- strontium palladium germanide SrPd3Ge [Imma, orthorhombic]: r2SCAN resistivity times mean free path along worst axis 22.4 ×10⁻¹⁶ Ω m²
- Ba-Pd-Bi compound Ba2Pd2Bi [Immm, orthorhombic]: r2SCAN+rVV10 resistivity times mean free path along worst axis 75.9 ×10⁻¹⁶ Ω m²